DFT results

1. Ca2IrPd3Si4 [P-4m2, no. 115]: DFT (r2SCAN) ε″ (interband, 0.5 eV) 44, ε″ (interband, 0.75 eV) 48, ε″ (interband, 1 eV) 31, ε″ (interband, 1.25 eV) 34, ε″ (interband, 1.5 eV) 24, ε″ (interband, 2 eV) 14